Calculated properties

ErTaO4 [P2/c]
functional: r2SCAN meta-GGA
elastic constant (C46): -3.3 GPa